## AgHgAlSe<sub>3</sub> [C222<sub>1</sub>, no. 20]
r²SCAN+D4 results
volume of the conventional unit cell (24 atoms): 608.6 Å³

## LuVS<sub>4</sub> [I4<sub>1</sub>/amd, no. 141]
DFT-PBEsol results
volume of the conventional unit cell (Z = 4): 537.4 Å³

## Sn<sub>3</sub>Ge<sub>3</sub>N<sub>8</sub> [R-3m, no. 166]
DFT (r2SCAN) results
volume of the conventional unit cell (hexagonal axes): 483.8 Å³
number of atoms in the cell: 42
volume per atom: 11.52 Å³

## WNb<sub>2</sub>O<sub>6</sub> [C222, no. 21]
DFT-PBEsol results
volume of the conventional unit cell (18 atoms): 390.1 Å³

## CsPbI<sub>3</sub> [R-3, no. 148]
r²SCAN+rVV10 results
volume of the conventional unit cell (hexagonal axes): 1496 Å³
number of atoms in the cell: 30

## Cs<sub>4</sub>SnGeCl<sub>12</sub> [R-3m, no. 166]
PET-OMAD-S (machine-learned potential) results
volume of the conventional unit cell (hexagonal axes): 1629 Å³
number of atoms in the cell: 54

## La2PtO4 [I4/mmm]
r²SCAN+rVV10 results
volume of the conventional unit cell: 207.1 Å³
number of atoms in the cell: 14

## chalcopyrite CuBS<sub>2</sub>
PET-OMat-S+D3(BJ) (machine-learned potential) results
volume of the conventional unit cell: 219.6 Å³
number of atoms in the cell: 16

## Hf2Ti3CN4 [I4mm]
DFT (r2SCAN) results
volume of the conventional unit cell: 211.9 Å³
number of atoms in the cell: 20

## α-Sn [Fd-3m]
RPBE results
volume of the conventional unit cell: 304.4 Å³
number of atoms in the cell: 8
volume per atom: 38.05 Å³

## Ni<sub>2</sub>GaAl [Fm-3m, no. 225]
DFT (r2SCAN) results
volume of the conventional unit cell: 188.6 Å³
number of atoms in the cell: 16

## W<sub>2</sub>Si<sub>3</sub>Ge [Amm2, no. 38]
DFT-PBEsol results
volume of the conventional unit cell: 165.5 Å³
number of formula units Z: 2

## BeZn<sub>3</sub>S<sub>3</sub>Te [P3m1, no. 156]
BEEF-vdW results
volume of the conventional unit cell: 170.0 Å³
number of atoms in the cell: 8

## BeCdO<sub>2</sub> [I-42d, no. 122]
DFT-PBEsol results
volume of the conventional unit cell (Z = 4): 166.4 Å³
volume per atom: 10.40 Å³

## Fe<sub>3</sub>Ni<sub>5</sub> [Amm2, no. 38]
DFT-PBEsol results
volume of the conventional unit cell (16 atoms): 170.7 Å³

## BCT-ZnO
PBE+D3(BJ) results
volume of the conventional unit cell: 102.1 Å³
number of formula units Z: 4

## GdAgO2 [R-3m]
SevenNet-l3i5 (machine-learned potential) results
volume of the conventional unit cell (hexagonal axes): 213.0 Å³
number of atoms in the cell: 12

## orthorhombic YMnO<sub>3</sub>
DFT-PBE results
volume of the conventional unit cell: 229.8 Å³
number of formula units Z: 4

## Ti3PtN [R-3c]
DFT (r2SCAN) results
volume of the conventional unit cell (hexagonal axes, 30 atoms): 408.6 Å³

## TbGa<sub>2</sub> [P6/mmm, no. 191]
DFT-PBE results
volume of the conventional unit cell (3 atoms): 63.66 Å³

## CdHg3Cl8 [P-42m]
PET-OMat-S+D3(BJ) (machine-learned potential) results
volume of the conventional unit cell: 334.2 Å³
number of atoms in the cell: 12

## PbGeS2O8 [R-3m]
DFT-PBEsol results
volume of the conventional unit cell (hexagonal axes, Z = 3): 442.6 Å³

## zinc-blende AlAs [F-43m]
DFT-PBEsol results
volume of the conventional unit cell (8 atoms): 183.7 Å³

## SnWSSe<sub>3</sub> [P3m1, no. 156]
r²SCAN+rVV10 results
volume of the conventional unit cell: 133.9 Å³
number of formula units Z: 1

## In<sub>16</sub>O<sub>19</sub>F<sub>5</sub> [P1, no. 1]
r²SCAN+rVV10 results
volume of the conventional unit cell (Z = 1): 550.8 Å³

## ScInNb<sub>2</sub>S<sub>8</sub> [P2, no. 3]
DFT (r2SCAN) results
volume of the conventional unit cell: 258.4 Å³
number of atoms in the cell: 12

## Zr<sub>4</sub>Mo<sub>2</sub>In<sub>3</sub>C<sub>3</sub> [C2/c, no. 15]
DFT (r2SCAN) results
volume of the conventional unit cell (48 atoms): 804.0 Å³

## Fe<sub>5</sub>Ni<sub>3</sub>Pt<sub>2</sub> [R-3m, no. 166]
PET-OMat-S (machine-learned potential) results
volume of the conventional unit cell (hexagonal axes, Z = 3): 380.5 Å³

## Mn2Ni5Si [Pbam]
DFT-PBEsol results
volume of the conventional unit cell: 176.4 Å³
number of atoms in the cell: 16
volume per atom: 11.02 Å³

## Cd16Be7RhO24 [P1]
DFT (r2SCAN) results
volume of the conventional unit cell (Z = 1): 597.1 Å³
volume per atom: 12.44 Å³

## Sc<sub>5</sub>BN<sub>6</sub> [R32, no. 155]
DFT-PBEsol results
volume of the conventional unit cell (hexagonal axes): 440.3 Å³
number of formula units Z: 3

## NaCsGeH<sub>6</sub> [F-43m, no. 216]
DFT-PBEsol results
volume of the conventional unit cell: 548.5 Å³
number of formula units Z: 4